Calculated properties

We ran r²SCANh on MgMnVTe3 in P-6m2, #187 and found that its E_g (r2SCANh) is 1.68 eV and its difference between the direct and fundamental band gaps (r2SCANh) is 0.51 eV.
We ran r²SCANh on CuMoS2 in Pc, #7 and found that its E_g (r2SCANh) is 1.24 eV and its difference between the direct and fundamental band gaps (r2SCANh) is 0.07 eV.